First-principles data

We ran r2SCAN+rVV10 on Ni(111) on top of LaScO3(001) and found that its spacing is 1.74 Å.

When W(110) on BaF2(110) (fluorite structure) is calculated with r2SCAN+rVV10, the spacing is 2.28 Å.

When Pd(001) on top of CaTiO3(100) is calculated with r2SCAN+rVV10, the spacing is 1.73 Å.

When Au(111) on BaSO4(100) (baryte structure) is calculated with r2SCAN+rVV10, the spacing is 2.05 Å.

When Rh(001) on HfO2(110) (polar orthorhombic hafnia structure) is calculated with r2SCAN+rVV10, the spacing is 2.01 Å.

We ran r2SCAN+rVV10 on NiAl(110) on top of La2SiO5(−101) and found that its spacing is 1.97 Å.

When Al3Sc(111) on top of IrO2(110) is calculated with r2SCAN+rVV10, the spacing is 0.95 Å.

When Nb(110) on top of Sr-ended SrZrO3(010) is calculated with r2SCAN+rVV10, the spacing is 2.49 Å.

We ran r2SCAN+rVV10 on Pd(001) on top of CuAlO2(01−12) and found that its spacing is 2.02 Å.

When Fe(110) on top of PbO(001) is calculated with r2SCAN+rVV10, the spacing is 2.52 Å.

When Pt(111) on top of quartz-type GeO2(0001) is calculated with r2SCAN+rVV10, the spacing is 3.01 Å.

When Rh(111) on top of TiO2-ended SrTiO3(001) is calculated with r2SCAN+rVV10, the spacing is 2.10 Å.

We ran r2SCAN+rVV10 on a TaN(100) contact to ML WSSe (Se side down) and found that its spacing is 2.85 Å, its work function of the contact is 3.11 eV and its change of vacuum level on adding the sheet is 1.34 eV.

When Co(0001) on top of Mo2C(110) is calculated with r2SCAN+rVV10, the spacing is 1.69 Å.

We ran r2SCAN+rVV10 on CuAu(101) on top of Nb2O5(110) and found that its spacing is 2.19 Å.

We ran r2SCAN+rVV10 on Ti(0001) on top of CaO(001) and found that its spacing is 2.36 Å.